r2SCAN+rVV10 run on BaAg₂ (112)/Sr₃BiN (110) interface finished: shortest distance across = 2.23 Å, interface dipole = 1.38 eV
r2SCAN+rVV10 with HSE06 band edges run on antifluorite K₂Te finished: p type limit above valence band = 0.86 eV, n type limit below conduction band = -0.80 eV
vdW-DF-cx run on trigonal NiCu₃Al₂ intermetallic (P3̄m1) finished: lowest optical phonon at the zone centre (negative if imaginary) = 67.02 cm⁻¹
r2SCAN meta-GGA run on tetragonal BaCa₂Ag₃ intermetallic (P4/mmm) finished: electrons per atom (filled shells, Ba 5p) = 6.0, band centre from the Fermi level (filled shells, Ba 5p) = -14.35 eV, electrons per atom (filled shells, Ag 4d) = 9.9, band centre from the Fermi level (filled shells, Ag 4d) = -4.99 eV
r2SCAN with HSE06 band edges run on H-LaBO3 (P21/m), Tm on La's site (remark: further charges may be stable; 4f levels left out) finished: transition level above valence band (+1/0) = 0.86 eV, transition level below conduction band (+1/0) = 5.40 eV, transition level above valence band (0/-2) = 5.58 eV, transition level below conduction band (0/-2) = 0.68 eV
HSE06 with spin–orbit coupling run on tetragonal CdCu₂SiSe₄ (I4̄2m), holes in the valence band finished: Seebeck coefficient at 600 K (doping 1e+18 per cm³) = 641 μV/K, Seebeck coefficient at 600 K (doping 1e+19 per cm³) = 444 μV/K, Seebeck coefficient at 600 K (doping 1e+20 per cm³) = 257 μV/K, Seebeck coefficient at 600 K (doping 1e+21 per cm³) = 121 μV/K
r2SCAN+rVV10 with HSE06 band edges run on orthorhombic AgLaBaSe₂S (Cmcm), hydrogen interstitial, in the growth that favours it most finished: formation energy with Fermi level in mid gap = 1.70 eV
DFT (PBEsol) run on tetragonal FeCo₄Ga₅ intermetallic (P4/mmm) finished: density of states within about 0.2 eV of the Fermi level = 0.591 states/eV per atom, largest spin moment on one atom = 0.005 μB, spin polarisation near the Fermi level = -19.03 %
r2SCAN meta-GGA run on tetragonal hafnium niobium antimonide HfNbSb (I4/mmm) finished: bulk modulus = 135 GPa
r2SCAN meta-GGA run on cubic Laves phase Ni₂Hf finished: colour CIELAB (L*) = 85, colour CIELAB (a*) = 0.00, colour CIELAB (b*) = 10, colour CIELAB (C*) = 10
r2SCAN+rVV10 run on I4/mcm Ta2Ni(110) on P4/mmm Ca3BN3(110) finished: shortest distance across = 2.19 Å, interface dipole = 2.46 eV
r2SCAN shifted to the HSE06 gap run on rhombohedral BiGa₃B₄O₁₂ (R32) finished: onset of direct absorption at 1 per μm = 5.60 eV, calculated onset above band gap = 0.16 eV, onset of direct absorption at 10 per μm = 5.64 eV, direct absorption at 589 nm = 0.00 per μm, efficiency of an ideal solar cell 0.5 μm thick by direct absorption = 0.0 %
r2SCAN meta-GGA run on tetragonal scandium rhodium boride Sc₃Rh₅B₂ (P4/mbm) finished: highest phonon energy = 78 meV
r2SCAN meta-GGA run on triclinic potassium copper fluoride K₃CuF₆ (P1̄) finished: magnetic moment = 0.00 μB/atom
r2SCAN meta-GGA run on Ca2MnPt2 (Immm) finished: shear modulus = 37 GPa, Young's modulus = 96 GPa
r2SCAN+rVV10 run on K2AuTaSe4 (Fddd) finished: band centre from the valence band top (filled shells, Se 4p) = -2.32 eV
r2SCAN+SOC run on LaPdSb (P63/mmc) (remark: doubtful: it includes the strain energy of another functional's geometry) finished: formation energy = -1.26 eV/atom
r2SCAN meta-GGA run on hexagonal yttrium tin telluride Y₁₀Sn₃Te₃ (P6̄2m) finished: states at the Fermi level = 0.54 per eV per atom
r2SCAN meta-GGA run on CaIrInGa (Cmc21) finished: resistivity times mean free path along worst axis = 27.8 ×10⁻¹⁶ Ω m²
r2SCAN meta-GGA run on Co7Ni (P-6m2), on the lattice of Co7Pd finished: magnetic moment = 1.67 μB/atom
r2SCAN meta-GGA run on rhombohedral Y₁₆Mg₃Ir₄Al intermetallic (R3m) finished: calculated band gap = 0.00 eV
r2SCAN+rVV10 run on Mg2HgZnSe4 (I-42m) finished: distance to the next valence band = 0.00 eV
r2SCAN meta-GGA run on monoclinic calcium gold silicide Ca₄Au₅Si₂ (P2/m) finished: interband ε2 (0.5 eV) = 57, interband ε2 (0.75 eV) = 37, interband ε2 (1 eV) = 27, interband ε2 (1.25 eV) = 27, interband ε2 (1.5 eV) = 27, interband ε2 (2 eV) = 10
r2SCAN+rVV10 run on tetragonal rubidium europium bromide RbEu₂Br₅ (I4/mcm), at 300 K finished: median free path (heat carriers) = 8.3 nm, median speed (heat carriers) = 1.5 km/s, median lifetime (heat carriers) = 4.9 ps